First-principles data

formula; symmetry; method; remark; result
ZrNi2In5; #139; r²SCAN; -; volume of the unit cell (Z = 2) 299.7 Å³
Ba3PbZr2O9; #164; PBEsol; -; volume of the unit cell (15 atoms) 223.6 Å³
CoFeO2; #12; PBE+U; -; "volume of the unit cell (Z = 2) 82.80 Å³; volume per atom 10.35 Å³"
Ca3La3CdPb; R-3m; MACE-MPA-0 (machine-learned potential); -; "volume of the unit cell (hexagonal axes, 24 atoms) 799.1 Å³; volume per atom 33.30 Å³"
Cs2BiF6; #225; r²SCAN; -; "volume of the unit cell 808.2 Å³; number of atoms in the cell 36"
Na2In2Se3Te; #5; PBEsol; -; "volume of the unit cell 505.0 Å³; number of formula units Z 2; volume per atom 31.56 Å³"
cubic perovskite KZnF3; -; PBEsol; -; "volume of the unit cell (Z = 1) 66.84 Å³; volume per atom 13.37 Å³"
MoCo7; P-6m2; MS-B86bl; doubtful; volume of the unit cell (8 atoms) 87.55 Å³
Li3Sc3Ni2Sn3; P3m1; r²SCAN; -; volume of the unit cell (Z = 1) 186.8 Å³
CsRb2InBrCl3; #6; PBEsol; -; "volume of the unit cell 293.8 Å³; number of formula units Z 1"
Rb2SnZn2Te4; #12; r²SCAN; -; volume of the unit cell (18 atoms) 621.7 Å³
PdTi5Si12O36; #5; r2SCANh; -; volume of the unit cell (Z = 2) 1241 Å³
NbCo2CdP3; #6; r2SCAN+rVV10; -; "volume of the unit cell 997.5 Å³; number of atoms in the cell 70"
cinnabar-type HgSe; -; SevenNet-l3i5+D3(BJ) (machine-learned potential); -; "volume of the unit cell (6 atoms) 156.8 Å³; volume per atom 26.13 Å³"
Mn3Ni8Al5; #221; r²SCAN; -; "volume of the unit cell (Z = 1) 190.7 Å³; volume per atom 11.92 Å³"
V2NbCu3; #123; HSE06; -; "volume of the unit cell (6 atoms) 79.72 Å³; volume per atom 13.29 Å³"
CuAgO; #67; MACE-MPA-0 (machine-learned potential); -; volume of the unit cell (Z = 4) 189.2 Å³
Sr2ScAlO6; #225; OFR2; -; "volume of the unit cell (Z = 4) 486.9 Å³; volume per atom 12.17 Å³"
GaAs; #166; GFN1-xTB (tight binding); -; "volume of the unit cell (hexagonal axes) 305.4 Å³; number of formula units Z 6"
Zr4GaC; P4/mcc; MACE-MPA-0 (machine-learned potential); -; volume of the unit cell (12 atoms) 213.5 Å³
RuO2; P42/mnm; MACE-MPA-0 (machine-learned potential); -; volume of the unit cell (Z = 2) 65.83 Å³
InTi3N5; P-1; r²SCAN; -; volume of the unit cell (Z = 8) 1151 Å³
CsRbSnBrCl3I2; #5; PBEsol; -; "volume of the unit cell 635.3 Å³; number of formula units Z 2"
cubic antiperovskite Ba3SnO; -; PBEsol; -; "volume of the unit cell 156.5 Å³; number of atoms in the cell 5; volume per atom 31.30 Å³"
orthorhombic LaInO3; -; r²SCAN; -; "volume of the unit cell 281.4 Å³; number of atoms in the cell 20; volume per atom 14.07 Å³"
Li2CaAs2; #139; HSEsol; -; "volume of the unit cell 186.1 Å³; number of formula units Z 2"
A15 Nb3Ga; Pm-3n; PBE; -; "volume of the unit cell 139.0 Å³; number of atoms in the cell 8"
ScNi; #221; PBEsol; -; "volume of the unit cell (2 atoms) 30.50 Å³; volume per atom 15.25 Å³"
WMo3SSe7; #6; vdW-DF2; -; "volume of the unit cell 276.3 Å³; number of formula units Z 1"
MoNbAl2; P4/mmm; LDA; -; "volume of the unit cell 61.29 Å³; number of formula units Z 1"
NiPt4Al5; #156; PBEsol; -; "volume of the unit cell 145.9 Å³; number of atoms in the cell 10; volume per atom 14.59 Å³"
K6S5; #157; HSEsol; -; "volume of the unit cell (Z = 1) 337.5 Å³; volume per atom 30.68 Å³"